Calculated properties

r2SCAN run on EuCu₂Sn₂ (space group C2/m, No. 12), (100) surface plane, Eu termination above Sn finished: work function = 2.43 eV
r2SCAN+U+rVV10 run on CsAg2MoCl8 (space group P-1) finished: calculated band gap E_g = 0.00 eV